With r²SCAN with HSE06 band edges, we obtain for H at an interstitial site (H<sub>i</sub>) in CdCu<sub>2</sub>SiTeSe<sub>3</sub> [Cm, monoclinic] (in the growth regime where the defect forms most readily) a formation energy with Fermi level in mid gap of 1.72 eV.
With mBEEF, we obtain for Nb6MoRh [Pmmm] (remark: doubtful: the k-mesh, or the interpolation on it, may be too coarse) a density of states within about 0.2 eV of the Fermi level of 0.621 states/eV per atom.